Boltzmann equation in r2SCAN+U gives GaMoO3 (space group C2/c) a coherence fraction κ_C/κ_L at room temperature (r2SCAN+U, BTE) of 2.61 % and a r2SCAN+U BTE mode-averaged phonon linewidth normalized by frequency at room temperature of 1.07 %. Boltzmann equation in r2SCAN+U gives delafossite CuGaO2 (space group R-3m) a coherence fraction κ_C/κ_L at room temperature (r2SCAN+U, BTE) of 0.53 %, a ratio of κ_ph along the most conductive direction to that along the least conductive (300 K, Boltzmann equation, r²SCAN+U) of 1.70, a lowest directional κ_L at room temperature (r2SCAN+U, phonon BTE) of 23.45 W m⁻¹ K⁻¹, a r2SCAN+U BTE mode-averaged phonon linewidth normalized by frequency at room temperature of 1.86 % and a mean phonon thermal conductivity κ_ph at room temperature calculated using r2SCAN with a Hubbard U correction of 28.96 W m⁻¹ K⁻¹. Boltzmann equation in r2SCAN+U predicts that NiMn2V3(AsO4)6 (space group R3) has a coherence fraction κ_C/κ_L at room temperature (r2SCAN+U, BTE) of 40.40 % and a r2SCAN+U BTE mode-averaged phonon linewidth normalized by frequency at room temperature of 4.26 %.